Computed values

DFT (r2SCAN) gives the (110) surface of Hf4O5 [I4/m] an electron work function of 3.7 eV.
r2SCAN+rVV10 gives La5SbP4 [C2/m] an elastic stiffness constant C44 of 39.0 GPa, an elastic stiffness constant C55 of 49.3 GPa, an elastic stiffness constant C66 of 63.0 GPa, an elastic stiffness constant C15 of -7.8 GPa, an elastic stiffness constant C25 of -14.7 GPa and an elastic stiffness constant C35 of 20.9 GPa.
DFT (r2SCAN) predicts that the indium aluminum telluride InAlTe2 [I4/mcm] has a lowest q = 0 optical phonon frequency ν_opt (minus sign if imaginary) of 14.25 cm-1.
DFT (r2SCAN) gives Ba6PdAu intermetallic [R-3] (remark: metallic, and in good metals electrons carry most of the heat) a B/G of 1.81, a longitudinal wave velocity of 2.26 km/s, a shear-wave speed cs of 1.27 km/s, a Debye-averaged speed of sound of 1.42 km/s, a ΘD of 113 K and a κL,min of 0.19 W/mK.